Computed values

Cd(OH)Cl [P6_3mc] | r²SCAN and r²SCAN+rVV10 (remark: signs depend on the cell's orientation) | ions' part of the Pockels coefficient (r33): -4.39 pm/V | ions' part of the Pockels coefficient (r51): 0.54 pm/V | ions' part of the Pockels coefficient (r13): -0.22 pm/V
NiPSe3 [C2/m] | r²SCAN+rVV10 | exfoliation energy: 17.8 meV/Å² | exfoliation energy: 58 meV/atom | layer ionisation energy: 5.78 eV | layer electron affinity: 4.36 eV
GeSeS [P2/m] | rVV10 | energy of formation: -0.18 eV/atom
C4H8N10O8 [P-1] | rVV10 (remark: doubtful) | hole mass (harmonic mean over directions): 5.135 m_e
CeCuOS [P4/nmm], (100) surface plane, 3.8-Å-thick slab | PBEsol | mean distance to the nearest neighbour: 2.252 Å | distance between the film's outermost nuclei: 2.549 Å | shortest distance between two atoms: 2.230 Å
Ga6AlSb7 [R3m] | r²SCAN | lowest optical phonon at the zone centre (negative if imaginary): 27.56 cm⁻¹ | mean lattice thermal conductivity at 300 K: 31.23 W/(m K) | lattice thermal conductivity across the c axis at 300 K: 33.79 W/(m K) | lattice thermal conductivity along the c axis at 300 K: 26.14 W/(m K) | mean lattice thermal conductivity at 300 K with a single isotope of each element: 31.91 W/(m K)
GdPtP [P-6m2] | r²SCAN | reflectance (450 nm): 38 % | reflectance (550 nm): 43 % | reflectance (633 nm): 47 % | reflectance (650 nm): 46 %
LaPd2Ga [P63/mmc] | SevenNet-0 (machine-learned potential) | energy of formation: -0.87 eV/atom
CuPt-ordered Ga0.5Al0.5As, (0001) in-plane biaxial strain of -0.75% | evGW0@r²SCAN | theoretical smallest direct gap: 2.128 eV
CeRhIrGe2 [P4/nmm] | r²SCAN | electrons per atom (filled shells, Ir 5d): 8.0 | band centre from the Fermi level (filled shells, Ir 5d): -3.03 eV | electrons per atom (filled shells, Ge 4s): 1.3 | band centre from the Fermi level (filled shells, Ge 4s): -9.29 eV | electrons per atom (filled shells, Ge 4p): 2.7 | band centre from the Fermi level (filled shells, Ge 4p): -3.69 eV
La2GeS [I41/amd] | r²SCAN | energy of formation: -1.75 eV/atom
Be2PN3 [Cmc2_1], free carriers (electrons) | r²SCAN with spin–orbit coupling | Seebeck coefficient at 600 K (doping 1e+18 per cm³): -529 μV/K | Seebeck coefficient at 600 K (doping 1e+19 per cm³): -334 μV/K | Seebeck coefficient at 600 K (doping 1e+20 per cm³): -167 μV/K | Seebeck coefficient at 600 K (doping 1e+21 per cm³): -106 μV/K